kesterite Cu$_2$CdGeS$_4$ (space group I$\bar{4}$, no. 82)
functional: DFT-r2SCAN
ΔE$_f$: -0.51 eV/atom

CCl$_4$ (space group I$\bar{4}$2m, no. 121)
functional: PBE+D3
ΔE$_f$: -0.27 eV/atom

Li2TcCl6 (space group Cmmm)
functional: r2SCAN+rVV10
ΔE$_f$: -1.30 eV/atom

ScAgAu$_3$ (space group Cm, no. 8)
functional: DFT-PBEsol
ΔE$_f$: -0.53 eV/atom

Ac$_2$MgVO$_6$ (space group Pmna, no. 53)
functional: PBE+U
ΔE$_f$: -3.23 eV/atom

RbB$_2$F$_7$ (space group Imm2, no. 44)
functional: r2SCAN+rVV10
ΔE$_f$: -3.14 eV/atom

K$_3$VO$_4$ (space group Fmm2, no. 42), non-spin-polarized
functional: DFT-r2SCAN
ΔE$_f$: -2.33 eV/atom

NiZr$_2$S$_4$ (space group Cm, no. 8)
functional: DFT-r2SCAN
ΔE$_f$: -1.57 eV/atom

Fe$_3$(PO$_4$)$_2$ (space group P2$_1$/c, no. 14)
functional: r2SCAN+U
ΔE$_f$: -2.12 eV/atom

Y$_2$Ni$_{11}$Al$_6$ (space group R$\bar{3}$m, no. 166)
functional: DFT-r2SCAN
ΔE$_f$: -0.50 eV/atom

CoPtNiAl$_3$ (space group P4mm, no. 99)
functional: DFT-PBE
remark: doubtful: it includes the strain energy of another functional's geometry
ΔE$_f$: -0.69 eV/atom

ScVCl$_6$ (space group C2/c, no. 15)
functional: r2SCAN+U+rVV10
ΔE$_f$: -1.95 eV/atom